## NaCuZrSe3 (space group Pnma)
HSE06 results
mean free path above which phonons carry half of the heat at 300 K (Boltzmann transport, HSE06): 14.3 nm
average isotopically pure lattice thermal conductivity at 300 K (BTE, HSE06): 1.31 W/m-K
proportion of heat-carrying phonon scattering due to 4-phonon interactions at 300 K (Peierls-Boltzmann equation, HSE06 hybrid functional): 17.1 %
ΔκL/κL from natural to isotopically pure composition (HSE06, 300 K): 0.49 %